{"formula": "Tl2Cu2S3", "sg": "Pnma", "xc": "r²SCAN", "distance to the next valence band [eV]": 0.00}
{"formula": "Sm3Au3Bi4", "sg": "I-43d", "xc": "r2SCAN+rVV10", "distance to the next valence band [eV]": 0.00}
{"formula": "Fr2KLuI6", "sg": "Fm-3m", "xc": "r2SCAN+rVV10", "distance to the next valence band [eV]": 0.00}
{"formula": "CsBiSiS4", "sg": "P21/c", "xc": "r2SCAN+rVV10", "distance to the next valence band [eV]": 0.00}